Ba3CmSe7 (Imm2) / r²SCAN+rVV10 / formation energy with spin-orbit coupling: -1.739 eV/atom / states at Fermi level with spin-orbit coupling: 0.55 per eV per atom